First-principles data

Formula & Symmetry & Theory & Conduction-band effective mass [m₀] \\
\hline
Sr$_2$PbMnBr$_8$ & P2/m & r2SCAN+U+rVV10 & 1.20 \\